Simulation summary

According to r2SCAN, ordered GeSe0.8S0.2 (Cm) has a formation energy of -0.17 eV atom⁻¹.
According to r2SCAN, PrNaGeS4 (P21/m) has a Pr 5d orbital occupancy per atom of 1.7, a Ge 4s orbital occupancy per atom of 1.1, a germanium 4s band centre (filled states only, valence band top at zero) of -9.98 eV, a Ge 4p orbital occupancy per atom of 2.2, a S 3p orbital occupancy per atom of 4.7 and a sulfur 3p band centre (filled states only, valence band top at zero) of -1.96 eV.
At the r2SCAN level, MnCo3As4 (manganese cobalt arsenide) (P2/m) shows a bulk modulus B of 112 GPa.
At the r2SCAN level, the Sb_{Te} defect in Pb3S2Te (P-1) (1 of 4 replaced) (remark: doubtful) shows an energy of substitution of 1.52 eV.
According to r²SCAN+rVV10 shifted to the HSE06 gap, S4I2O15 (P1) has a static refractive index n(0) of 1.84, an optical dielectric constant of 3.38, a n(589 nm) of 1.88, an optical birefringence (λ → ∞) of 0.263, a double refraction for 589 nm light of 0.296 and an Abbe value of 27.
At the PET-OMAD-S (machine-learned potential) level, RuPt intermetallic (P4/mmm) shows a lowest zone-center optical phonon frequency (negative if imaginary) of 163.0 1/cm.
At the r²SCAN+rVV10 level, glassy Si19.4B9.5Zn9.1O62 (remark: a learned potential made the glass; the cells have voids) shows a vibrational specific heat (harmonic, T = 500 K) of 0.876 kJ/(kg K) and a vibrational specific heat (harmonic, T = 600 K) of 0.932 kJ/(kg K).
According to r²SCAN with HSE06 band edges, the P_{Si} defect in CuTb3SiSe7 (P63) (under the most favorable growth conditions for the defect) has a defect formation energy with E_F halfway between the VBM and CBM of 0.58 eV.